Computed values

Ni$_2$CuIn (I4/mmm, no. 139); DFT (r2SCAN); elastic constant (C11) 220 GPa; elastic constant (C12) 117 GPa; elastic constant (C13) 147 GPa; elastic constant (C33) 194 GPa; elastic constant (C44) 93.5 GPa; elastic constant (C66) 71.9 GPa
ZrTi$_5$ (P$\bar{6}$2m, no. 189); DFT (r2SCAN); elastic constant (C11) 164 GPa; elastic constant (C12) 90.0 GPa; elastic constant (C13) 76.5 GPa; elastic constant (C33) 187 GPa; elastic constant (C44) 47.3 GPa
C$_6$H$_{26}$As$_2$Mn$_3$N$_8$S$_6$ (P$\bar{1}$, no. 2); r2SCAN+rVV10; elastic constant (C44) 13.4 GPa; elastic constant (C55) 12.3 GPa; elastic constant (C66) 9.8 GPa; elastic constant (C14) -2.8 GPa; elastic constant (C15) -6.0 GPa; elastic constant (C16) 3.3 GPa
Sc$_2$GaGe (P2$_1$/m, no. 11); DFT (r2SCAN); elastic constant (C11) 193 GPa; elastic constant (C12) 38.0 GPa; elastic constant (C13) 50.0 GPa; elastic constant (C22) 182 GPa; elastic constant (C23) 58.3 GPa; elastic constant (C33) 156 GPa
SrLa$_3$Al$_8$ (P3m1, no. 156); DFT (r2SCAN); elastic constant (C11) 128 GPa; elastic constant (C12) 30.9 GPa; elastic constant (C13) 42.8 GPa; elastic constant (C33) 95.5 GPa; elastic constant (C44) 39.8 GPa; elastic constant (C14) 0.3 GPa
La2Au7Al3 (P2/m); DFT (r2SCAN); elastic constant (C46) -2.5 GPa
Ag5Al3 (C2/m); DFT (r2SCAN); elastic constant (C44) 32.3 GPa; elastic constant (C55) 46.1 GPa; elastic constant (C66) 47.9 GPa; elastic constant (C15) -20.6 GPa; elastic constant (C25) 13.5 GPa; elastic constant (C35) 4.2 GPa
YNiGa$_5$ (P4/mmm, no. 123); DFT (r2SCAN); elastic constant (C11) 174 GPa; elastic constant (C12) 37.2 GPa; elastic constant (C13) 53.4 GPa; elastic constant (C33) 168 GPa; elastic constant (C44) 34.5 GPa; elastic constant (C66) 50.6 GPa
Ag2Ga2Se3S (C2); DFT (r2SCAN); elastic constant (C11) 84.7 GPa; elastic constant (C12) 51.6 GPa; elastic constant (C13) 35.0 GPa; elastic constant (C22) 81.1 GPa; elastic constant (C23) 44.7 GPa; elastic constant (C33) 55.8 GPa
SrMgAuZn$_2$ (Imm2, no. 44); DFT (r2SCAN); elastic constant (C11) 70.7 GPa; elastic constant (C12) 43.9 GPa; elastic constant (C13) 47.4 GPa; elastic constant (C22) 67.9 GPa; elastic constant (C23) 45.7 GPa; elastic constant (C33) 84.4 GPa
ordered IrIn$_{0.2}$Ga$_{0.8}$ (P4/mmm, no. 123); DFT (r2SCAN); elastic constant (C11) 369 GPa; elastic constant (C12) 140 GPa; elastic constant (C13) 184 GPa; elastic constant (C33) 317 GPa; elastic constant (C44) 69.1 GPa; elastic constant (C66) 80.6 GPa
C$_8$H$_7$NO$_6$ (P2$_1$/m, no. 11); r2SCAN+rVV10; elastic constant (C11) 91.5 GPa; elastic constant (C12) 1.5 GPa; elastic constant (C13) 42.7 GPa; elastic constant (C22) 24.5 GPa; elastic constant (C23) 6.7 GPa; elastic constant (C33) 60.3 GPa
Sc$_3$Ru$_4$Al (Pmmm, no. 47); DFT (r2SCAN); elastic constant (C44) 83.0 GPa; elastic constant (C55) 65.3 GPa; elastic constant (C66) 61.2 GPa
RbK2AuO2 (Pnnm); DFT (r2SCAN); elastic constant (C44) 16.2 GPa; elastic constant (C55) 13.7 GPa; elastic constant (C66) 28.6 GPa
Al$_4$CO$_4$ (Cmc2$_1$, no. 36); DFT (r2SCAN); elastic constant (C44) 90.9 GPa; elastic constant (C55) 78.9 GPa; elastic constant (C66) 65.8 GPa
Ba2O(SO4) (C2/m); DFT (r2SCAN); elastic constant (C11) 68.9 GPa; elastic constant (C12) 30.3 GPa; elastic constant (C13) 16.6 GPa; elastic constant (C22) 74.9 GPa; elastic constant (C23) 17.9 GPa; elastic constant (C33) 55.8 GPa
K$_2$Li$_3$GaO$_4$ (P2$_1$/c, no. 14); DFT (r2SCAN); elastic constant (C46) 4.1 GPa
RuAsSe (P2$_1$/c, no. 14); DFT (r2SCAN); elastic constant (C46) -22.6 GPa
ordered AgGa$_{0.75}$Al$_{0.25}$ (C2/m, no. 12); DFT (r2SCAN); elastic constant (C46) 8.8 GPa
Y3PdO (Cmcm); DFT (r2SCAN); elastic constant (C11) 152 GPa; elastic constant (C12) 60.6 GPa; elastic constant (C13) 74.1 GPa; elastic constant (C22) 141 GPa; elastic constant (C23) 70.6 GPa; elastic constant (C33) 111 GPa
CaNbB$_4$ (P6/mmm, no. 191); DFT (r2SCAN); elastic constant (C11) 507 GPa; elastic constant (C12) 49.1 GPa; elastic constant (C13) 65.5 GPa; elastic constant (C33) 374 GPa; elastic constant (C44) 167 GPa
Ba$_2$Ni$_2$Sn$_2$N (C2/m, no. 12); DFT (r2SCAN); elastic constant (C44) 26.7 GPa; elastic constant (C55) 22.2 GPa; elastic constant (C66) 25.6 GPa; elastic constant (C15) -7.0 GPa; elastic constant (C25) 5.3 GPa; elastic constant (C35) 1.1 GPa
SrYAuSe$_3$ (Cmcm, no. 63); r2SCAN+rVV10; elastic constant (C44) 3.8 GPa; elastic constant (C55) 25.8 GPa; elastic constant (C66) 30.8 GPa
Hf$_2$WAl$_3$ (R$\bar{3}$m, no. 166); DFT (r2SCAN); elastic constant (C11) 283 GPa; elastic constant (C12) 81.6 GPa; elastic constant (C13) 91.4 GPa; elastic constant (C33) 296 GPa; elastic constant (C44) 119 GPa; elastic constant (C14) 13.4 GPa